| Compound | Symmetry | Theory | Result |
|---|---|---|---|
| BaLa2Au6 | P6/mmm | DFT (r2SCAN) | E_hull 36 meV per atom; cohesive energy (E_coh) 4.21 eV/atom; DOS(EF) 0.59 per eV per atom; bare electronic specific heat coefficient γ 12.60 mJ/(mol K²); calculated density 11.6 g cm⁻³; SOC-corrected formation energy -0.833 eV/atom |
| CaAu₉Al₂ | I4₁/amd | DFT (r2SCAN) | E_hull 40 meV per atom; cohesive energy (E_coh) 3.70 eV/atom; DOS(EF) 0.32 per eV per atom; bare electronic specific heat coefficient γ 9.1 mJ/(mol K²); calculated density 13.91 g cm⁻³; SOC-corrected formation energy -0.370 eV/atom |
| Sc2AlSi2 | C2/m | DFT (r2SCAN) | E_hull 69 meV per atom; cohesive energy (E_coh) 4.87 eV/atom; DOS(EF) 0.33 per eV per atom; bare electronic specific heat coefficient γ 3.90 mJ/(mol K²); calculated density 3.27 g cm⁻³ |
| Y₂ScGa₂ | C2/m | DFT (r2SCAN) | E_hull 58 meV per atom; cohesive energy (E_coh) 4.19 eV/atom; DOS(EF) 0.60 per eV per atom; bare electronic specific heat coefficient γ 7.05 mJ/(mol K²); calculated density 4.98 g cm⁻³ |